DFT results

AsHf2Zn (P21/m) was studied in r2SCAN, where its unscreened plasma energy of free electrons equals 3.82 eV, its least unscreened plasma energy over polarisations equals 2.62 eV, its lowest plasmon equals 18.28 eV, its sunlight absorbed by an opaque piece equals 49 %, its daylight through a 10 nm film equals 28 % and its width of hyperbolic range equals 0.00 eV.
SSe5Sn2Zr (P3m1) (with the lattice vectors of TiSn2SSe5) was studied in r²SCAN+rVV10, where its lowest optical phonon at the zone centre (negative if imaginary) equals 21.54 cm⁻¹.
Co on the Lu site in lutetium digermanate (P-1) (2i site at (0.23, 0.45, 0.24), under the growth conditions most favorable for the defect) was studied in r²SCAN with HSE06 band edges (remark: further charges may be stable), where its formation energy with Fermi level at valence band top (charge +1) equals 0.70 eV, its formation energy with Fermi level at valence band top (charge 0) equals 1.26 eV, its formation energy with Fermi level at valence band top (charge -1) equals 3.50 eV and its formation energy with Fermi level at valence band top (charge -2) equals 8.67 eV.
Within r2SCAN, Ce2EuO6Ra (Pmc21) is found to have a mean Bader basin volume (Ra) of 27.3 Å³, a mean Bader basin volume (Ce) of 15.9 Å³, a mean Bader basin volume (Eu) of 17.6 Å³ and a mean Bader basin volume (O) of 15.0 Å³.
ordered In0.25Ga0.75N (R3m) was studied in PET-OMAD-S (machine-learned potential), where its formation energy equals -0.40 eV/atom.
Within r2SCAN, Al2Ga4Sr (Immm) is found to have an electrons per atom (filled shells, Ga 4s) of 1.1, a band centre from the Fermi level (filled shells, Ga 4s) of -6.88 eV, an electrons per atom (filled shells, Ga 4p) of 2.4, a band centre from the Fermi level (filled shells, Ga 4p) of -3.25 eV, an electrons per atom (filled shells, Al 3p) of 1.9 and a band centre from the Fermi level (filled shells, Al 3p) of -3.55 eV.
Br5CeLi (C2/c) was studied in HSE06, where its calculated least direct gap equals 2.27 eV, its calculated band gap with spin-orbit coupling equals 2.12 eV and its calculated least direct gap with spin-orbit coupling equals 2.12 eV.
Ca2Fe2Si5O14(OH) (P-1) was studied in r²SCAN+U, where its field gradient Vzz (H) equals 2.40 ×10²¹ V/m², its field gradient's asymmetry (H) equals 0.17, its quadrupole coupling size (H) equals 0.166 MHz and its highest NQR line (H) equals 0.132 MHz.
B2 ruthenium monosilicide (ε_[111] = -1.2%, uniaxial) was studied in HSE06, where its lowest optical phonon at the zone centre (negative if imaginary) equals 217.2 cm⁻¹.
Within rVV10, PtSSe3Te2Zr2 (Cm) is found to have a formation energy of -0.85 eV/atom.
AuGaZn3 (P21) was studied in r2SCAN, where its interband ε2 (3 eV) equals 13 and its interband ε2 (5 eV) equals 2.8.
Within r2SCAN, Al3AuNi4 (P4/mmm) is found to have a states at Fermi level with spin-orbit coupling of 0.55 per eV per atom.
Within HSE06, C2H12O4S (P21/c) is found to have a calculated least direct gap of 6.45 eV and a calculated band gap with spin-orbit coupling of 6.38 eV.
Within PBEsol, BaPb3Se4 (Cmmm) (remark: doubtful) is found to have a hole mass (harmonic mean over directions) of 0.136 m_e.
Within MACE-MPA-0 (machine-learned potential), Cu2GeTe3 (Cmc21) is found to have an elastic Debye temperature of 183.5 K.
CaMn2Al9 (P6/mmm) was studied in r2SCAN, where its shear modulus equals 62.6 GPa, its Young's modulus equals 148 GPa, its Poisson ratio equals 0.18, its density equals 3.29 g/cm³, its hydrostatic bulk modulus equals 74.3 GPa and its universal anisotropy index equals 0.41.